1. Al$_{3}$B$_{4}$N$_{6}$As (R3m, rhombohedral): GGA-PBEsol unit cell volume (hexagonal axes, 42 atoms) 375.3 Å³
2. intermetallic CoAgNi (P3m1, trigonal): GGA-PBEsol (remark: doubtful) unit cell volume 38.05 Å³, number of formula units Z 1
3. ZrMoN2 (P-3m1): GGA-PBE unit cell volume (4 atoms) 44.65 Å³, volume per atom 11.16 Å³
4. sodium lithium telluride (NaLiTe) (P4/nmm, tetragonal): DFT-LDA unit cell volume 139.8 Å³, number of atoms in the cell 6, volume per atom 23.29 Å³